DFT results

crystal & space group & functional & remark & result \\
\hline
BaMn2As2 (barium manganese arsenide) & I4/mmm & MACE-MPA-0 (machine-learned potential) & - & unit-cell volume 204.8 Å³; number of atoms in the cell 10; volume per atom 20.48 Å³ \\
Pb2TmSbO6 & C2/c & r²SCANh & - & unit-cell volume 561.6 Å³; number of atoms in the cell 40 \\
Hf2TiSe6 & R-3 & HSE06+D3 & - & unit-cell volume (hexagonal axes) 659.2 Å³; number of formula units Z 3 \\
SrCr3Si & P21/m & r2SCAN meta-GGA & - & unit-cell volume 789.6 Å³; number of atoms in the cell 40 \\
SbSe & P-3m1 & r²SCAN+D4 & - & unit-cell volume 339.1 Å³; number of formula units Z 6 \\
InPS2 & P-6m2 & rVV10 & - & unit-cell volume 87.57 Å³; number of atoms in the cell 4 \\
Y2FeIn8 & P4/mmm & r2SCAN meta-GGA & - & unit-cell volume 257.9 Å³; number of atoms in the cell 11 \\
SrSbNO2 & Ima2 & mBEEF & - & unit-cell volume (Z = 4) 265.5 Å³ \\
TaWO3F3 & R3m & r2SCAN meta-GGA & - & unit-cell volume (hexagonal axes) 367.7 Å³; number of formula units Z 3; volume per atom 15.32 Å³ \\
La2ScPt4Zn3 & P-4m2 & r2SCAN meta-GGA & - & unit-cell volume (Z = 1) 198.9 Å³; volume per atom 19.89 Å³ \\
NaHf8Cu4Si8As4Te2Se2Cl & I4/mmm & r²SCAN+rVV10 & - & unit-cell volume 1090 Å³; number of atoms in the cell 60 \\
TiCl4 (titanium tetrachloride) & P2/c & PBE+D3(BJ) & - & unit-cell volume (10 atoms) 248.0 Å³ \\
Sn4GeSe5 & R-3m & MACE-MPA-0 (machine-learned potential) & - & unit-cell volume (hexagonal axes) 796.5 Å³; number of formula units Z 3 \\
Fe2RhMn3Ni2 & R3m & GGA-PBEsol & doubtful & unit-cell volume (hexagonal axes) 260.7 Å³; number of formula units Z 3 \\
Bi4Sb2Te9 & Cm & PET-OMat-S+D3(BJ) (machine-learned potential) & - & unit-cell volume (30 atoms) 998.0 Å³ \\
ZrAuHg4 & P6/mmm & r²SCAN+SOC & - & unit-cell volume (Z = 1) 124.4 Å³ \\